Computed values

- CGa2Mo2 (P63/mmc): r²SCAN+DMFT at 600 K with a fixed double counting share of the density of states projected onto magnetic ions at the poorer gap edge in dynamical mean-field theory (0 if there is no gap or a wide band sets it) 0.00 %
- Fe12Mo2Ti3Y (P-62m), double counting: fixed, bands: pbesol, kelvin: 600: PBEsol+DMFT at 600 K with a fixed double counting share of the density of states projected onto magnetic ions at the poorer gap edge in dynamical mean-field theory (0 if there is no gap or a wide band sets it) 0.00 %
- Al2Co4ScTa (P4/mmm), double counting: fixed, bands: r2scan, kelvin: 600: r²SCAN+DMFT at 600 K with a fixed double counting share of the density of states projected onto magnetic ions at the poorer gap edge in dynamical mean-field theory (0 if there is no gap or a wide band sets it) 0.00 %
- H-phase AlNTi2: PBEsol+DMFT at 600 K with a fixed double counting share of the density of states projected onto magnetic ions at the poorer gap edge in dynamical mean-field theory (0 if there is no gap or a wide band sets it) 0.00 %
- Heusler Ru2MnGa (Fm-3m), double counting: fixed, kelvin: 600: PBEsol+DMFT at 600 K with a fixed double counting share of the density of states projected onto magnetic ions at the poorer gap edge in dynamical mean-field theory (0 if there is no gap or a wide band sets it) 0.00 %
- Heusler Pd2SnTi, double counting: fixed, bands: pbesol, kelvin: 600: PBEsol+DMFT at 600 K with a fixed double counting share of the density of states projected onto magnetic ions at the poorer gap edge in dynamical mean-field theory (0 if there is no gap or a wide band sets it) 0.00 %
- CoGa4Sc (Cmcm), double counting: fixed, bands: r2scan, kelvin: 600: r²SCAN+DMFT at 600 K with a fixed double counting share of the density of states projected onto magnetic ions at the poorer gap edge in dynamical mean-field theory (0 if there is no gap or a wide band sets it) 0.00 %
- NbAs (I41md): PBEsol+DMFT at 600 K with a fixed double counting share of the density of states projected onto magnetic ions at the poorer gap edge in dynamical mean-field theory (0 if there is no gap or a wide band sets it) 0.00 %
- Ru5Si4W (P4/mmm): PBEsol+DMFT at 600 K with a fixed double counting share of the density of states projected onto magnetic ions at the poorer gap edge in dynamical mean-field theory (0 if there is no gap or a wide band sets it) 0.00 %
- Cr4Ga3N3V2 (Cmcm), double counting: following, bands: pbesol, kelvin: 600: PBEsol+DMFT at 600 K share of the density of states projected onto magnetic ions at the poorer gap edge in dynamical mean-field theory (0 if there is no gap or a wide band sets it) 0.00 %
- ZrMnFe (Amm2): PBEsol+DMFT at 600 K with a fixed double counting share of the density of states projected onto magnetic ions at the poorer gap edge in dynamical mean-field theory (0 if there is no gap or a wide band sets it) 0.00 %
- Cr3P (I-4): r²SCAN+DMFT at 600 K with a fixed double counting share of the density of states projected onto magnetic ions at the poorer gap edge in dynamical mean-field theory (0 if there is no gap or a wide band sets it) 0.00 %
- Co5Ge (C2/m): r²SCAN+DMFT at 600 K with a fixed double counting share of the density of states projected onto magnetic ions at the poorer gap edge in dynamical mean-field theory (0 if there is no gap or a wide band sets it) 0.00 %
- Bi4Co3Rh (P-3m1), double counting: fixed, bands: r2scan, kelvin: 600: r²SCAN+DMFT at 600 K with a fixed double counting share of the density of states projected onto magnetic ions at the poorer gap edge in dynamical mean-field theory (0 if there is no gap or a wide band sets it) 0.00 %
- Al2Cr3V (P4mm), double counting: fixed, bands: r2scan, kelvin: 600: r²SCAN+DMFT at 600 K with a fixed double counting share of the density of states projected onto magnetic ions at the poorer gap edge in dynamical mean-field theory (0 if there is no gap or a wide band sets it) 0.00 %
- Mn4NbP5 (P-6m2), double counting: fixed, bands: r2scan, kelvin: 600: r²SCAN+DMFT at 600 K with a fixed double counting share of the density of states projected onto magnetic ions at the poorer gap edge in dynamical mean-field theory (0 if there is no gap or a wide band sets it) 0.00 %
- L12-ordered CoNi3: r²SCAN+DMFT at 600 K with a fixed double counting share of the density of states projected onto magnetic ions at the poorer gap edge in dynamical mean-field theory (0 if there is no gap or a wide band sets it) 0.00 %
- O6SnV2 (P-31m): PBEsol+DMFT at 600 K share of the density of states projected onto magnetic ions at the poorer gap edge in dynamical mean-field theory (0 if there is no gap or a wide band sets it) 0.00 %
- Ca2O3V (P-3m1), double counting: following, kelvin: 600: r²SCAN+DMFT at 600 K share of the density of states projected onto magnetic ions at the poorer gap edge in dynamical mean-field theory (0 if there is no gap or a wide band sets it) 76 %
- Cr2Nb13O15 (C2/m), double counting: following, bands: r2scan, kelvin: 600: r²SCAN+DMFT at 600 K share of the density of states projected onto magnetic ions at the poorer gap edge in dynamical mean-field theory (0 if there is no gap or a wide band sets it) 0.00 %
- AlCo28 (I-43m), double counting: fixed, kelvin: 600: r²SCAN+DMFT at 600 K with a fixed double counting share of the density of states projected onto magnetic ions at the poorer gap edge in dynamical mean-field theory (0 if there is no gap or a wide band sets it) 0.00 %
- TiTa2Co9 (P-3m1), double counting: fixed, bands: r2scan, kelvin: 600: r²SCAN+DMFT at 600 K with a fixed double counting share of the density of states projected onto magnetic ions at the poorer gap edge in dynamical mean-field theory (0 if there is no gap or a wide band sets it) 0.00 %
- Fe3GaSi2 (P6/mmm): PBEsol+DMFT at 600 K with a fixed double counting share of the density of states projected onto magnetic ions at the poorer gap edge in dynamical mean-field theory (0 if there is no gap or a wide band sets it) 0.00 %
- C3Mn2V2 (R-3m), double counting: fixed, bands: r2scan, kelvin: 600: r²SCAN+DMFT at 600 K with a fixed double counting share of the density of states projected onto magnetic ions at the poorer gap edge in dynamical mean-field theory (0 if there is no gap or a wide band sets it) 0.00 %